compound; functional; total magnetic moment [μB per formula unit]
ilmenite-type ZnMnO3; PBEsol; 3.0